Calculated properties

When intermetallic Y2RhPt3Al4 (P-4m2) is calculated with r²SCAN, the N(EF) with SOC is 0.54 per eV per atom and the spin-orbit-corrected cohesive energy E_coh is 5.50 eV atom⁻¹. We ran r²SCAN on Hf4GeAs7 (Pm) and found that its N(EF) with SOC is 0.18 per eV per atom. When Sn7Te10 (R-3m) is calculated with r2SCAN+rVV10, the N(EF) with SOC is 0.47 per eV per atom. We ran r²SCAN on intermetallic Sc3Pt4Sn4 (Immm) and found that its N(EF) with SOC is 0.41 per eV per atom. We ran r²SCAN on Ca2PtSn (P21/m) and found that its N(EF) with SOC is 0.37 per eV per atom. We ran r²SCAN on CuMg2IrO6 (P21/c) and found that its N(EF) with SOC is 0.06 per eV per atom and its spin-orbit-corrected cohesive energy E_coh is 4.69 eV atom⁻¹. When gold gallium germanide (Au8GaGe2) (P2/m) is calculated with r²SCAN, the N(EF) with SOC is 0.32 per eV per atom. We ran r²SCAN on intermetallic TiMoIr6 (P-6m2) and found that its N(EF) with SOC is 0.43 per eV per atom. When intermetallic Pt2ZrAl (Pnma) is calculated with r²SCAN, the N(EF) with SOC is 0.30 per eV per atom and the spin-orbit-corrected cohesive energy E_coh is 5.99 eV atom⁻¹. When IrGaAl (Pnma) is calculated with r²SCAN, the N(EF) with SOC is 0.17 per eV per atom. We ran r²SCAN on SrPdPt3B (P6/mmm) and found that its N(EF) with SOC is 0.37 per eV per atom. We ran r²SCAN on hafnium tantalum phosphide (HfTaP) (Pnma) and found that its N(EF) with SOC is 0.40 per eV per atom and its spin-orbit-corrected cohesive energy E_coh is 6.71 eV atom⁻¹. We ran r²SCAN on intermetallic Sr2NiAu3Sn4 (P-4m2) and found that its N(EF) with SOC is 0.49 per eV per atom. When hafnium iron cobalt silicide (HfFeCoSi2) (I-4m2) is calculated with r²SCAN, the N(EF) with SOC is 0.47 per eV per atom and the spin-orbit-corrected cohesive energy E_coh is 5.49 eV atom⁻¹. We ran r2SCAN+rVV10 on calcium platinum antimonide (Ca6PtSb2) (P-62m) and found that its N(EF) with SOC is 0.47 per eV per atom. When La5Sb4P (I4/mmm) is calculated with r2SCAN+rVV10, the N(EF) with SOC is 0.09 per eV per atom. When intermetallic BaPtZn2Ga (Imm2) is calculated with r²SCAN, the N(EF) with SOC is 0.44 per eV per atom. We ran r²SCAN on intermetallic Sr2ScRh4Sn3 (P-4m2) and found that its N(EF) with SOC is 0.46 per eV per atom. When intermetallic Sr2AuSn (P4/mmm) is calculated with r²SCAN, the N(EF) with SOC is 0.46 per eV per atom. We ran r²SCAN on Ta8CN7 (Fm-3m) and found that its N(EF) with SOC is 0.39 per eV per atom and its spin-orbit-corrected cohesive energy E_coh is 7.27 eV atom⁻¹. We ran r2SCAN+rVV10 on Ba2Sr3Bi3 (P63/mcm) and found that its N(EF) with SOC is 0.12 per eV per atom. When Mg2Pd6Au (P42/mnm) is calculated with r²SCAN, the N(EF) with SOC is 0.42 per eV per atom. When platinum lead selenide (Pt3Pb2Se2) (Cmcm) is calculated with r²SCAN, the N(EF) with SOC is 0.20 per eV per atom. When Pd5InTe (P4/mmm) is calculated with r²SCAN, the N(EF) with SOC is 0.41 per eV per atom. When TaNbMnRu (P4mm) is calculated with r²SCAN, the N(EF) with SOC is 0.44 per eV per atom and the spin-orbit-corrected cohesive energy E_coh is 6.00 eV atom⁻¹. We ran r²SCAN on intermetallic Ba3Au2Ga4 (C2/m) and found that its N(EF) with SOC is 0.52 per eV per atom. We ran r²SCAN on intermetallic Sr5Al5Bi (P-6m2) and found that its N(EF) with SOC is 0.09 per eV per atom. We ran r²SCAN on SrAuSi2 (P21/m) and found that its N(EF) with SOC is 0.24 per eV per atom. When intermetallic Ba2Ag2Au (C2/m) is calculated with r²SCAN, the N(EF) with SOC is 0.59 per eV per atom. We ran r²SCAN on lanthanum nickel iridium germanide (La2NiIr4Ge3) (P-4m2) and found that its N(EF) with SOC is 0.55 per eV per atom. When intermetallic Ca2NiSn3 (Fmmm) is calculated with r²SCAN, the N(EF) with SOC is 0.45 per eV per atom. We ran r²SCAN on lanthanum nickel palladium antimonide (LaNiPdSb2) (P4/nmm) and found that its N(EF) with SOC is 0.45 per eV per atom.